{"formula": "cubic AlCY₃", "sg": "Pm3̄m", "xc": "r2SCAN + spin-orbit coupling", "remark": "The undoped crystal's own electrons and holes change the coefficient by 10 μV/K or more up to 10²⁰ per cm³ at 300 K, up to 10²¹ at 600 K and up to 10²¹ at 900 K, and the second set's often at heavier doping and lower temperature too. Those values, of which some even have their sign reversed, hang on the overlap, and on giving electrons and holes the same relaxation time. r2SCAN can close a real gap. HSE06 gives these bands no gap", "undoped Seebeck coefficient with scattering by density of states (300 K) [μV/K]": 7, "undoped Seebeck coefficient with scattering by density of states (600 K) [μV/K]": -8, "undoped Seebeck coefficient with scattering by density of states (900 K) [μV/K]": -27}